First-principles data

Compound & Functional & Remark & Result \\
\hline
V$_8$N (100) [P4$_2$/mnm] on a TaN (100) [Fm$\bar{3}$m] substrate & r2SCAN+rVV10 & - & work per unit area to separate the interface into two free surfaces 4.39 J/m^2; minimum distance across the interface d$_{min}$ 1.86 Å; contact potential across the interface 1.76 eV \\
Ba$_2$PbO$_4$ (001) [I4/mmm] on a ZrO$_2$ (111) [Fm$\bar{3}$m] substrate & r2SCAN+rVV10 & - & work per unit area to separate the interface into two free surfaces 0.963 J/m^2; minimum distance across the interface d$_{min}$ 1.92 Å; interface dipole potential -2.77 eV \\
P63/mmc Ti(0001) on P3121 BaZnO2(0001) & r2SCAN+rVV10 & this method failed a lab check: work of separation & work per unit area to separate the interface into two free surfaces 3.69 J/m^2 \\
Sb$_2$Se$_3$ (100) [Pnma] on a MoO$_3$ (100) [Pnma] substrate & r2SCAN+rVV10 & - & work per unit area to separate the interface into two free surfaces 0.261 J/m^2; minimum distance across the interface d$_{min}$ 2.96 Å; interface dipole potential -1.57 eV \\
Ir (111) [Fm$\bar{3}$m] on a LiH (100) [Fm$\bar{3}$m] substrate & r2SCAN+rVV10 & this method failed a lab check: work of separation & work per unit area to separate the interface into two free surfaces 1.92 J/m^2 \\
Pnma PtSi(100) on I-4 Cu2ZnSnSe4(100) & r2SCAN+rVV10 & this method failed a lab check: work of separation & work per unit area to separate the interface into two free surfaces 1.52 J/m^2 \\
Cr$_2$AlC (0001) [P6$_3$/mmc] on a Cu (111) [Fm$\bar{3}$m] substrate & r2SCAN+rVV10 & - & work per unit area to separate the interface into two free surfaces 4.17 J/m^2; minimum distance across the interface d$_{min}$ 2.37 Å; contact potential across the interface -0.22 eV \\
MgO (100) [Fm$\bar{3}$m] on a RbYS$_2$ (0001) [R$\bar{3}$m] substrate & r2SCAN+rVV10 & - & work per unit area to separate the interface into two free surfaces 0.135 J/m^2; minimum distance across the interface d$_{min}$ 3.87 Å; interface dipole potential 0.115 eV \\
P-4m2 InGaAs2(100) [zincblende (110)] on P-4m2 AlInAs2(100) [zincblende (110)] & r2SCAN+rVV10 & - & reversible work per unit area to separate the interface into two free surfaces 1.73 J/m^2; closest atomic contact across the interface 2.45 Å; interface dipole energy 0.04 eV \\
BaSnO$_3$ (100) [Pm$\bar{3}$m] on a CdSe (110) [F$\bar{4}$3m] substrate & r2SCAN+rVV10 & - & work per unit area to separate the interface into two free surfaces 1.00 J/m^2; minimum distance across the interface d$_{min}$ 2.28 Å; interface dipole potential -1.10 eV \\
NiAl (110)/ZrC (001) interface & r2SCAN+rVV10 & - & reversible work per unit area to separate the interface into two free surfaces 2.29 J/m^2; work of adhesion W$_{ad}$ (at most 2γ_metal) 2.29 J/m^2; equilibrium contact angle 82 °; film–substrate separation 2.26 Å \\
PdAs$_2$ (111) [Pa$\bar{3}$] on an Al$_2$O$_3$ (0001) [R$\bar{3}$c] substrate & r2SCAN+rVV10 & this method failed a lab check: work of separation & work per unit area to separate the interface into two free surfaces 0.89 J/m^2 \\
Mo$_2$N (100) [I4$_1$/amd] on an Al$_4$C$_3$ (0001) [R$\bar{3}$m] substrate & r2SCAN+rVV10 & this method failed a lab check: work of separation & work per unit area to separate the interface into two free surfaces 2.16 J/m^2 \\
Bi$_2$SiO$_5$ (110) [Cmc2$_1$] on a SrTiO$_3$ (110) [Pm$\bar{3}$m] substrate & r2SCAN+rVV10 & - & work per unit area to separate the interface into two free surfaces 1.16 J/m^2; minimum distance across the interface d$_{min}$ 2.10 Å; interface dipole potential -1.08 eV \\
Pt (111) [Fm$\bar{3}$m] on an Y$_5$Ge$_3$ (0001) [P6$_3$/mcm] substrate & r2SCAN+rVV10 & - & work per unit area to separate the interface into two free surfaces 4.59 J/m^2; minimum distance across the interface d$_{min}$ 2.48 Å; contact potential across the interface 3.39 eV \\
Fm-3m Au(111) on P-3m1 CaO2H2(0001) & r2SCAN+rVV10 & this method failed a lab check: work of separation & work per unit area to separate the interface into two free surfaces 0.428 J/m^2 \\
NdZn (100) [Pm$\bar{3}$m] on a Co (100) [Fm$\bar{3}$m] substrate, fit 4 & r2SCAN+rVV10 & - & work per unit area to separate the interface into two free surfaces 3.48 J/m^2; minimum distance across the interface d$_{min}$ 2.45 Å; contact potential across the interface -0.411 eV \\
Mg (0001) [P6$_3$/mmc] on an Er (0001) [P6$_3$/mmc] substrate & r2SCAN+rVV10 & - & work per unit area to separate the interface into two free surfaces 1.92 J/m^2; minimum distance across the interface d$_{min}$ 3.11 Å; contact potential across the interface 0.495 eV \\
Pm-3m HoTl(110) on F-43m InAs(110) & r2SCAN+rVV10 & this method failed a lab check: work of separation & work per unit area to separate the interface into two free surfaces 1.36 J/m^2 \\
InGaAs$_2$ (112) [P$\bar{4}$m2] [zincblende (110)] on a CdGeAs$_2$ (110) [I$\bar{4}$2d] substrate, fit 3 & r2SCAN+rVV10 & - & reversible work per unit area to separate the interface into two free surfaces 1.40 J/m^2; closest atomic contact across the interface 2.43 Å; interface dipole energy -0.03 eV \\
P-4m2 CdZnTe2(100) [zincblende (110)] on P4/nmm BiOF(001) & r2SCAN+rVV10 & - & work per unit area to separate the interface into two free surfaces 0.323 J/m^2; minimum distance across the interface d$_{min}$ 2.39 Å; interface dipole potential 0.588 eV \\
Hf$_3$AlN (001) [Cmcm] on a KH (100) [Fm$\bar{3}$m] substrate & r2SCAN+rVV10 & this method failed a lab check: work of separation & work per unit area to separate the interface into two free surfaces 0.785 J/m^2 \\
P42/mnm Bi2MgO6(101) on P21/c TaON(100) & r2SCAN+rVV10 & - & work per unit area to separate the interface into two free surfaces 1.72 J/m^2; minimum distance across the interface d$_{min}$ 1.88 Å; interface dipole potential -0.236 eV \\
P6/mmm HfB2(10-11) on C2/c Bi2Se3O10(110) & r2SCAN+rVV10 & this method failed a lab check: work of separation & work per unit area to separate the interface into two free surfaces 2.15 J/m^2 \\